First-principles data

a film of amorphous Mg$_{0.9}$Ge$_{0.1}$O$_{1.1}$ on InGaAs$_2$ was studied in r²SCAN with hybrid band edges (remark: a learned potential made the glass; this method failed its lab check), where its ΔE$_c$ (barrier for electrons) equals 2.107 eV and its ΔE$_v$ (barrier for holes) equals 3.115 eV.
Within r²SCAN+rVV10, TlBr$_2$F in C2/m is found to have an effective mass of electrons in the layer plane of 0.54 m0, an electron density-of-states effective mass of 0.52 m0, a CB effective density of states at room temperature of 9.4e+18 per cm³, a splitting between the lowest and second-lowest conduction bands of 0.82 eV, an effective mass of a hole (m*$_h$) of 2.5 m0 and a hole mass m$_h$ along the layers of 3.2 m0.
Within PBEsol, ordered K$_{0.75}$Rb$_{0.25}$TlS in P3m1 is found to have a reciprocal of the direction-averaged inverse hole effective mass of 1.065 m0, a G$_{VRH}$ of 8.41 GPa, an isotropic Young's modulus in the Voigt–Reuss–Hill (VRH) scheme of 21.77 GPa, an elastic constant C$_{11}$ of 30.47 GPa, an elastic constant C$_{12}$ of 10.40 GPa and an elastic constant C$_{13}$ of 12.47 GPa.
Within r²SCAN+rVV10, non-crystalline zinc gallium tin aluminum oxide (Zn$_{0.52}$Ga$_{0.28}$Sn$_{0.11}$Al$_{0.09}$O$_{1.295}$) (remark: a learned potential made the glass) is found to have a mass density (ρ) of 5.379 g/cm3, an E-modulus of 107.492 GPa, an average cation coordination number of 4.517, a mean bond length ⟨d⟩ of 1.956 Å and a formation energy per atom (E$_{form}$) of -1.882 eV atom⁻¹.
Zr4CoNiAs2 in Pm was studied in r2SCAN, where its DOS at E$_F$ equals 0.51 per eV per atom.
Mg2PdO4 in Cmmm was studied in r²SCAN+rVV10, where its atomic volume equals 10.7 Å³ per atom.
Within r2SCAN, As/Ni site exchange in LaNi$_2$AsN in Cmcm (charge: 0) is found to have a swap energy ΔE$_{swap}$ for two nearby atoms of 3.04 eV.
Within r2SCAN, TaIrAl in P$\bar{6}$2m is found to have a G-modulus of 104 GPa, an E-modulus of 272 GPa, a lateral contraction ratio ν of 0.31, a calculated density of 14.3 g/cm3, a bulk modulus of elasticity of 235 GPa and a universal anisotropy index A^U of 0.12.
Within r²SCAN+U+rVV10, CsKVCl$_6$ in Cm is found to have a spin splitting between the valence band edges of 0.48 eV and a fully spin-polarised energy range at the bottom of the conduction band of 0.85 eV.
Within r2SCAN, HfIrAl in P$\bar{6}$2m is found to have a Drude plasma energy ħΩ_p of 3.72 eV, an RMS Fermi velocity of 4.61 ×10⁵ m/s, a λ × ρ$_0$ of 18.3 ×10⁻¹⁶ Ω m², a minimum plasma frequency of 2.57 eV, a maximum plasma frequency of 5.31 eV and a best-axis ρλ of 9.82 ×10⁻¹⁶ Ω m².
Within r²SCAN+rVV10, non-crystalline Te-S-Si (45 at.% S and 5 at.% Si, balance Te) (remark: a learned potential made the glass; this method failed its lab check; its conductivities tend to be low) is found to have a thermal conductivity (Allen-Feldman, 600 K) of 0.144 W/m·K.
WNi$_7$ in P$\bar{6}$m2 was studied in PBEsol+DMFT, where its largest long-lived d-shell local moment in the paramagnetic state equals 0.300 μ_B, its largest instantaneous d-shell magnetic moment equals 1.045 μ_B and its quasiparticle mass enhancement factor m*/m$_b$ equals 1.648.
Within HSE06, ScZrCoGe2 in C2/m is found to have a ΔH$_f$ of -0.72 eV atom⁻¹.
Se on N's site in amorphous Si2N2O (mean over sites) was studied in r2SCAN (remark: the same calculation in HSE06 failed its lab check in oxides; a learned potential made the glass), where its (+1/+2) double donor level above the valence band equals -0.41 eV, its (0/+1) donor level above the valence band equals 2.31 eV, its (-1/0) acceptor level above the valence band equals 1.80 eV and its (-1/+1) transition level above the valence band equals 2.05 eV.
Fm-3m ScSb(100) on Pnma Sb2Se3(101), fit 2 was studied in r²SCAN+rVV10 (remark: this method failed a lab check: work of separation), where its separation work equals 0.789 J/m2.
Ta2Fe3Pt4 in C2/m was studied in r2SCAN, where its bulk modulus K equals 230 GPa.